Within r2SCAN, monoclinic HfV2O7 [P2_1] is found to have a cell volume (20 atoms) of 297.4 Å³.